Computed values

Crystal; Symmetry; Theory; Cell volume (8 atoms) [Å³]
Nb6PtAl; Pm-3, #200; MACE-MPA-0 (machine-learned potential); 140.5